Calculated properties

Sr2NiRhO5 [Cc]; r2SCAN+U; unit cell volume (Z = 4) 465.1 Å³